According to MACE-MPA-0 (machine-learned potential), rhombohedral ordered ScIn0.5Ga0.5O3 (space group No. 146) has a unit cell volume (hexagonal axes) of 353.4 Å³ and a number of atoms in the cell of 30. According to DFT (r2SCAN), orthorhombic C2HfNNb2 (space group No. 71) has a volume of the conventional unit cell of 137.8 Å³ and a number of atoms in the cell of 12.